Calculated properties

| Compound | Space group | Method | Remark | Magnetic moment per formula unit [μB] |
|---|---|---|---|---|
| monoclinic Mg$_{2}$Ge$_{2}$SbP$_{3}$ | No. 5 | r2SCAN | - | 0.00 |
| UPd2Ga3 | P6/mmm | LDA+SOC | not the ground state | 1.48 |
| hexagonal FeTe | No. 194 | LAK | other calculations of this phase find no net moment | 3.17 |
| rhombohedral ScAlCO | No. 166 | PBE0 | - | 0.00 |